Simulation summary

| Formula | Theory | Remark | Allen-Feldman thermal conductivity at 600 K [W/(m K)] |
|---|---|---|---|
| amorphous Sn45In35Zr14Ge6 oxide | r²SCAN+rVV10 | a learned potential made the glass; this method failed its lab check; its conductivities tend to be low | 0.948 |